{"formula": "PdMgF6", "sg": "Pn-3", "xc": "LDA", "shear modulus [GPa]": 29, "Young's modulus [GPa]": 74}